Formula, Symmetry, Method, Result
NbMo, #221, MS2, cell volume (2 atoms) 32.96 Å³; volume per atom 16.48 Å³
Mg9Si5, R-3, r²SCAN, cell volume (hexagonal axes) 1643 Å³; number of atoms in the cell 84; volume per atom 19.56 Å³